First-principles data

* orthorhombic BaIrIn4 (space group Pmma): HSE06 + spin-orbit coupling intrinsic Seebeck coefficient at room temperature 5 μV K⁻¹, intrinsic Seebeck coefficient at 600 K 10 μV K⁻¹, intrinsic Seebeck coefficient at 900 K 13 μV K⁻¹
* monoclinic Ag2F5 (space group C2/c): r²SCAN ħω_p (intraband, unscreened) 1.90 eV, minimum unscreened plasma energy over polarizations 1.01 eV, lowest plasmon energy 3.43 eV, width of the transparency window above the plasmon 0.00 eV, −ε′/ε″ (633 nm) 0.20, opaque-surface solar absorptance α_sol 60 %
* orthorhombic GaOF (space group Fddd): r²SCAN ΔE_hull 86 meV per atom, atomization energy per atom 4.55 eV atom⁻¹, ρ_calc 5.93 g/cm^3
* monoclinic HfO2, S_{O}-S_{O} associate: r²SCAN (remark: S_O–S_O(+6) may not be converged; the host may rearrange around S_O–S_O(+6); a level of S_O–S_O may be missing) metastable transition level (7+/6+) above E_v -0.55 eV, metastable transition level (6+/5+) above E_v 0.88 eV
* triclinic BiSe2 (space group P1): HSE computed band gap 1.33 eV
* Ba6Pt2Au (space group P-31m): r2SCAN+rVV10 G 6.3 GPa, E-modulus 16.6 GPa, Poisson's ratio ν 0.32, ρ_calc 5.66 g/cm^3, K 14.7 GPa, universal anisotropy index A^U 3.1
* inverse Heusler Mn2CoSi: r²SCAN maximum atomic magnetic moment μ_max 3.09 μ_B, magnetisation μ_0M 0.78 T, magnitude of the spin polarisation P at the Fermi energy 100 %
* monoclinic CuAu3Al2 (space group C2/m): r²SCAN Fermi-level DOS projected onto Cu 3d orbitals (per eV per Cu atom) 0.14, Fermi-level DOS projected onto Au 5d orbitals (per eV per Au atom) 0.061, Fermi-level DOS projected onto Al 3p orbitals (per eV per Al atom) 0.29
* single-layer ZrSe2 in contact with Os (10-10): r2SCAN+rVV10 work of separation without relaxation 1.379 J/m2, equilibrium interlayer distance d_eq 2.289 Å, work function Φ of the contact 5.242 eV, vacuum-level shift ΔE_vac upon sheet adsorption -0.219 eV
* CsAuSiS3 (space group C2/m): HSE computed band gap 2.85 eV
* monoclinic Ca2GaGeP (space group P21/m): r2SCAN+rVV10 elastic tensor component C11 75.5 GPa, elastic tensor component C12 25.7 GPa, elastic tensor component C13 25.5 GPa, elastic tensor component C22 127 GPa, elastic tensor component C23 20.1 GPa, elastic tensor component C33 66.6 GPa
* PdIn5 (space group P4/mmm), +1.5% uniaxial strain along [110], other dimensions held: LDA computed band gap 0.00 eV
* Cr2FeIr3 (space group Cmmm): r²SCAN Cr spin moment magnitude (with SOC) 2.60 μ_B, Fe spin moment magnitude (with SOC) 2.98 μ_B, Ir spin moment magnitude (with SOC) 0.12 μ_B
* Ba3SrAg4Se6 (space group Cm): GGA-PBEsol ΔE_f -1.21 eV atom⁻¹
* tetragonal ordered W0.5Mo0.5Ni (space group P4/mmm), Fe_{W} defect, site fraction 1/8: r2SCAN+rVV10 substitution energy E_sub 0.06 eV
* cubic TlMnCl3: LDA mean atomic volume 22.3 Å^3/atom